Computed values

[r2SCAN+U] USr2KO5 in Immm: magnitude of ms(U) with SOC = 0.84 Bohr magnetons
[r2SCAN+rVV10] IrCoBa2 in R3m: magnitude of ms(Co) with SOC = 1.73 Bohr magnetons, magnitude of ms(Ir) with SOC = 0.40 Bohr magnetons, total spin mag. moment incl. SO coupling = 2.36 μB per formula unit
[r2SCAN+rVV10] AcCr4Se8 in R-3m: magnitude of ms(Cr) with SOC = 2.88 Bohr magnetons, magnitude of ms(Se) with SOC = 0.14 Bohr magnetons, total spin mag. moment incl. SO coupling = 11.16 μB per formula unit
[r²SCAN] HgNa2RbF8 in P-1: magnitude of ms(Hg) with SOC = 0.59 Bohr magnetons
[r2SCAN+rVV10] PaBr2Cl2 in Cmmm: magnitude of ms(Pa) with SOC = 0.84 Bohr magnetons
[r²SCAN] TiTa3Nb4 in P4/mmm: magnitude of ms(Ti) with SOC = 0.57 Bohr magnetons, total spin mag. moment incl. SO coupling = 1.16 μB per formula unit
[r²SCAN] IrNiCo2Sc4 in R-3m: magnitude of ms(Sc) with SOC = 0.22 Bohr magnetons, magnitude of ms(Co) with SOC = 1.35 Bohr magnetons, magnitude of ms(Ni) with SOC = 0.56 Bohr magnetons, magnitude of ms(Ir) with SOC = 0.17 Bohr magnetons, total spin mag. moment incl. SO coupling = 1.33 μB per formula unit
[r2SCAN+U] PuBa2CsO6 in P2_1/c: magnitude of ms(Pu) with SOC = 1.14 Bohr magnetons, total spin mag. moment incl. SO coupling = 0.97 μB per formula unit
[r²SCAN] Al2Ir2Fe2MnTi in C2: magnitude of ms(Mn) with SOC = 3.41 Bohr magnetons, magnitude of ms(Fe) with SOC = 2.21 Bohr magnetons
[r²SCAN] Pd2CoNiTe6 in R3: magnitude of ms(Ni) with SOC = 0.62 Bohr magnetons, magnitude of ms(Co) with SOC = 1.09 Bohr magnetons, total spin mag. moment incl. SO coupling = 1.42 μB per formula unit
[r²SCAN] Co5Hf in P6/mmm: magnitude of ms(Hf) with SOC = 0.35 Bohr magnetons, total spin mag. moment incl. SO coupling = 7.52 μB per formula unit
[r²SCAN] Mn3Sb2 in R-3m: magnitude of ms(Mn) with SOC = 3.77 Bohr magnetons